When the Ag2BeSiS4(112) surface in #82 is calculated with r2SCAN, the surface energy γ is 0.56 J m-2.
We ran r2SCAN on crystalline W3VN4 deposited on ZrO2, with 2 interfacial O atoms per nm² (remark: a learned potential made the glass) and found that its work function of the separated electrode is 4.901 eV and its unrelaxed W_ad is 3.395 J m-2.